First-principles data

Pd8Te2S (space group C2/m) by r²SCAN → conventional cell volume (Z = 2) 368.5 Å³
Sr2MgAlIn2 (space group P1) by HSE → unit cell volume 174.3 Å³, number of formula units Z 1